Simulation summary

InKGe$_2$O$_6$ (C2/c) by r2SCAN => elastic stiffness constant C$_{46}$ -2.4 GPa
AuCu$_4$Pd$_4$ (I4/mmm) by r2SCAN => intraband plasma frequency 6.41 eV, v$_F$,rms 6.86 ×10⁵ m/s, product of resistivity and mean free path 9.01 ×10⁻¹⁶ Ω m², lowest plasma frequency ω$_p$ 6.21 eV, maximum Drude plasma frequency 6.79 eV, ρλ product along the best axis 8.03 ×10⁻¹⁶ Ω m²
BaO$_6$ (C2/c) by r2SCAN => pressure coefficient of the band gap dE_g/dP -80.8 meV/GPa, calculated ∂E$_g$/∂(ln V) 1.92 eV, calculated derivative of the smallest direct gap with respect to ln V 1.04 eV, d ln M/d ln V 0.04, bulk modulus under hydrostatic loading 23.8 GPa
BaGeMoO$_5$ (C2/c) by r²SCAN+U shifted to the HSE06 gap => lowest photon energy with direct absorption coefficient α$_{dir}$ ≥ 10 μm⁻¹ 1.23 eV, limiting efficiency of a 0.5-micrometre-thick solar cell based on the direct absorption spectrum 30.0 %
RbKH$_2$F$_4$ (I422) by HSE06 => frequency of the lowest Γ-point optical mode (negative values denote imaginary frequencies) 77.74 cm⁻¹
Sn$_2$ScLa$_2$ (P4/mbm) by r2SCAN => K$_0$ 61 GPa
ordered ZrSe$_{0.75}$Te$_{1.25}$ (Pm), two-dimensional crystal, layer number N = 1 by r²SCAN+D3(BJ) => cleavage energy E$_{cl}$ 0.35 J m⁻²
ZnCu$_3$ (Pmm2) by HSE06 => calculated VBM–CBM gap 0.00 eV
SnAg$_5$ (R32), (10$\bar{1}$0) biaxial strain, ε = +1.2% by PET-OMAD-S (machine-learned potential) => frequency of the lowest Γ-point optical mode (negative values denote imaginary frequencies) 66.18 cm⁻¹
Pnma SrGd2O4(100) on P21/m V2O5(001) by r²SCAN+rVV10 => interfacial work of separation 0.80 J m⁻², minimum atom–atom distance between film and substrate 2.47 Å, interfacial dipole -3.07 eV
Ga$_2$RuCa$_2$ (Immm) by r2SCAN => principal component of the electric field gradient at the calcium site 1.23 ×10²¹ V/m², Ca quadrupolar asymmetry parameter η$_Q$ 0.96, absolute value of eQV_zz/h at the calcium nucleus 1.21 MHz, maximum calcium nuclear quadrupole resonance (NQR) frequency 0.234 MHz, principal component of the electric field gradient at the ruthenium site -3.15 ×10²¹ V/m², Ru quadrupolar asymmetry parameter η$_Q$ 0.54
VTaC (P21/m) by HSE06 => average volume per atom 12.3 Å3/atom